MgTiCu4In2 (space group P4/mmm) was studied in r²SCAN, where its electrons per atom (filled shells, Ti 3d) equals 3.0, its band centre from the Fermi level (filled shells, Ti 3d) equals -1.74 eV, its electrons per atom (filled shells, Cu 3d) equals 9.7, its band centre from the Fermi level (filled shells, Cu 3d) equals -3.51 eV, its electrons per atom (filled shells, In 5s) equals 1.3 and its band centre from the Fermi level (filled shells, In 5s) equals -6.66 eV. Within HSE06 + SOC, holes in Ga2Ge2O7 (space group P21/c) is found to have a Seebeck coefficient at 300 K (doping 1e+18 per cm³) of 780 μV/K, a Seebeck coefficient at 300 K (doping 1e+19 per cm³) of 582 μV/K, a Seebeck coefficient at 300 K (doping 1e+20 per cm³) of 384 μV/K and a Seebeck coefficient at 300 K (doping 1e+21 per cm³) of 189 μV/K. Y$_{6}$Ni$_{2}$Ir (space group Immm, no. 71) was studied in r²SCAN, where its resistivity times mean free path along worst axis equals 46.1 ×10⁻¹⁶ Ω m². Within r²SCAN+U, MnP$_{2}$O$_{7}$ (space group P$\bar{1}$, no. 2) is found to have an energy above hull of 0.0 meV/atom and a density of 3.22 g/cm³. TiCo2PtSi4 (space group Pm) was studied in PBEsol, where its mean distance from the Pt site to its 6 nearest neighbours equals 2.448 Å. Within r²SCAN+rVV10, C$_{16}$H$_{15}$NO$_{8}$ (space group P$\bar{1}$, no. 2) is found to have a field gradient Vzz (N) of -7.04 ×10²¹ V/m², a field gradient's asymmetry (N) of 0.43, a quadrupole coupling size (N) of 3.48 MHz and a highest NQR line (N) of 2.98 MHz. Within r²SCAN+U, CsBaUO4 (space group I4mm) is found to have an electron mass (in the ab plane) of 2.1 m_e and an electron mass (along c) of 7.7 m_e. Within r²SCAN+rVV10, Ta$_{2}$Se$_{3}$ (space group C2/m, no. 12) is found to have a states at Fermi level with spin-orbit coupling of 0.16 per eV per atom. Within r²SCAN, Rh$_{3}$Ti (space group Pmmn, no. 59) is found to have a density of states within about 0.4 eV of the Fermi level of 0.938 states/eV per atom. Within r²SCAN, Na2LiPdF6 (space group P21/c) is found to have a quadrupole coupling size (Li) of 0.172 MHz and a highest NQR line (Li) of 0.088 MHz. Within r²SCAN+rVV10, BaGe$_{2}$Te$_{5}$ (space group P1, no. 1) is found to have an energy of formation of -0.55 eV per atom. Within r²SCAN + SOC, holes in LiNbO2 (space group P63/mmc) is found to have a highest power factor over relaxation time (300 K) of 4.3 ×10¹⁰ W/(m K² s), a highest power factor over relaxation time (600 K) of 11 ×10¹⁰ W/(m K² s) and a highest power factor over relaxation time (900 K) of 20 ×10¹⁰ W/(m K² s). Within r²SCAN, Sr$_{2}$AuGa$_{5}$ (space group Cmcm, no. 63) is found to have a colour CIELAB (L*) of 81, a colour CIELAB (a*) of 0.00, a colour CIELAB (b*) of 0.00 and a colour CIELAB (C*) of 1. Within r²SCAN+rVV10, WMoSe$_{2}$S$_{2}$ (space group P3m1, no. 156) (300 K) is found to have a median free path (heat carriers) of 180 nm, a median speed (heat carriers) of 2.9 km/s and a median lifetime (heat carriers) of 45 ps. Interstitial H in SrCaSi (space group Pnma) (in the growth that favours it most) was studied in r²SCAN with HSE06 band edges (remark: further charges may be stable), where its formation energy with Fermi level in mid gap equals 0.71 eV. Rb$_{2}$PdCl$_{2}$FBr (space group Amm2, no. 38) was studied in DD-RSH-CAM, where its theoretical band gap equals 5.89 eV. ZrPdSi (space group Pnma) was studied in r²SCAN, where its mean Bader basin volume (Zr) equals 13.9 Å³, its mean Bader basin volume (Pd) equals 18.5 Å³ and its mean Bader basin volume (Si) equals 16.8 Å³. Within r²SCAN+U, Fr$_{4}$NpF$_{10}$ (space group I4/m, no. 87) is found to have an energy above hull of 0.0 meV/atom and a density of 5.88 g/cm³. Within LDA (VWN), ScAgGa (space group P$\bar{6}$m2, no. 187) is found to have a density of states within about 0.2 eV of the Fermi level of 0.748 states/eV per atom and a mean Fermi velocity of 4.228 10⁵ m/s. C$_{8}$H$_{8}$CuN$_{2}$O$_{6}$ (space group P2$_{1}$/c, no. 14) was studied in r²SCAN+rVV10, where its bulk over shear modulus equals 1.40, its longitudinal sound speed equals 3.83 km/s, its transverse sound speed equals 2.32 km/s, its mean sound speed equals 2.56 km/s, its Debye temperature equals 357 K and its minimum lattice thermal conductivity equals 1.0 W/(m K). NaTiVF$_{6}$ (space group C2/c, no. 15) was studied in r²SCAN+U, where its other spins edge below the valence band top equals 0.55 eV and its other spins edge above the conduction band bottom equals 0.63 eV. Within r²SCAN+rVV10, P6/mmm TiB2(0001) on Fd-3m Ti2C(111), fit 2 is found to have a work of separation of 9.00 J/m², a shortest distance across of 2.33 Å and a contact potential of 1.46 eV. N-type carriers in BaNb$_{2}$V$_{2}$O$_{11}$ (space group R$\bar{3}$m, no. 166) was studied in r²SCAN + SOC, where its highest power factor over relaxation time (with a coefficient of at least 100 microvolt per K, 300 K) equals 7.6 ×10¹⁰ W/(m K² s). Within r²SCAN+U, CdNiRhF$_{6}$ (space group P$\bar{3}$1c, no. 163) is found to have an effective density of valence states at 300 K of 2.8e+20 per cm³, a distance to the next valence band of its spin of 0.00 eV and a distance to the valence top of the other spin of 0.56 eV.